DFT results

TlAg₃Te₂ (C2/m) by DFT (PBE) -> total spin moment per formula unit 0.00 μB
Ni2TaAl (Fm-3m) by DFT (r2SCAN) -> net moment per formula unit 0.00 μB
V₃Cr₂C₂N₃ (R3m) by DFT (PBEsol) (remark: another spin order may be lower) -> total magnetic moment 3.66 μB per formula unit
Ni2Zn2Ta2O9 (P-3c1) by PBE+U -> total spin moment 0.00 μB per formula unit
ErFeIr (Imma) by DFT (r2SCAN) (remark: 4f moments left out) -> total magnetic moment per formula unit 2.7 μB
Al₄P₂I₃Br₃ (I-4) by PBE0 -> magnetic moment 0.00 μB per formula unit
Cu₂HgGeTe₂Se₂ (C2) by HSE06+D3 -> net magnetisation per formula unit 0.00 Bohr magnetons
La₂SbH₃ (P-3m1) by DFT (r2SCAN) -> total spin moment 0.00 μB/formula unit
Sr2MoOS3 (Cmcm) by DFT (r2SCAN) -> magnetic moment 0.00 μB/formula unit
MnS (R-3m) by r²SCAN+rVV10 -> net magnetisation per formula unit 0.00 Bohr magnetons
KTl2GaF6 (C2/m) by r²SCAN+rVV10 -> magnetic moment 0.00 μB per formula unit
BiVTe₄ (P-6m2) by DFT (PBE) (remark: another spin order may be lower) -> total spin moment per formula unit 0.84 μB